Calculated properties

formula & symmetry & system & functional & remark & result \\
\hline
InGaAs2 & - & N migration by the interstitial mechanism, ordered zinc-blende, charge 0, unpaired electrons: 1 & CCSD(T) embedded in RPA+ & In r2SCAN, at the highest saddle, a mostly filled level lies 0.45 eV above the host's conduction edge, so with that method's gap the defect may not hold this charge there; The program warned of gap_may_close and lost_moment; The region's orbitals weren't clearly set apart from the rest in both structures, so the two regions may not be alike; The program warned of embedding_orbital_count_uncertain, gap_may_close and lost_moment & migration barrier (within the (0 0 1) plane) 0.69 eV \\
La2NiIrGe4 & Amm2 & - & r2SCAN & - & mean Bader charge (La) 1.55 e; mean Bader charge (Ni) -0.47 e; mean Bader charge (Ir) -1.26 e; mean Bader charge (Ge) -0.34 e \\
Cs3Cu2NpCl9 & P-3m1 & - & r2SCAN+U+rVV10 & - & sizes of spin moments (with spin-orbit coupling, Np) 2.76 μB \\
KV(SO$_4$)$_2$ & C2/m & - & r2SCAN+U and HSE06 & - & highest polar longitudinal frequency 1297 cm-1 \\
Ru$_3$Al$_2$Si$_3$ & P$\bar{1}$ & - & HSE06+SOC & - & undoped carriers of each sign (300 K) 1.1e+14 per cm³; undoped carriers of each sign (600 K) 1.9e+17 per cm³; undoped carriers of each sign (900 K) 3.5e+18 per cm³ \\
C$_{18}$H$_{10}$Cl$_2$N$_2$ & P2$_1$/c & - & r2SCAN+rVV10 & - & electron mass (along b) 1.7 m_e; electron mass (along c) 22 m_e \\
WSi$_2$(110)/WSe$_2$ monolayer contact & - & - & r2SCAN+rVV10 & - & unrelaxed work of separation 0.652 J/m²; spacing 2.915 Å; work function of the contact 4.316 eV; change of vacuum level on adding the sheet -0.194 eV \\
CsVO$_2$(SO$_4$) & Pbcm & - & r2SCAN & - & hole mass (along a) 5.7 m_e; hole mass (along c) 25 m_e; hole mass (along b) 30 m_e \\
K$_2$CrCl$_3$F & Immm & - & r2SCAN+U & - & energy above hull 5 meV/atom; density 2.57 g/cm³ \\
LiY$_4$Ru$_3$ & P4/mmm & - & r2SCAN & - & colour CIELAB (L*) 78; colour CIELAB (a*) -3; colour CIELAB (b*) 8; colour CIELAB (C*) 9 \\
NpP$_2$IO$_8$ & P$\bar{1}$ & - & HSE06 & - & computed band gap 0.09 eV \\
Gd$_3$InO$_6$(21$\bar{3}$4) surface & R$\bar{3}$ & - & r2SCAN & - & surface energy 1.24 J/m2 \\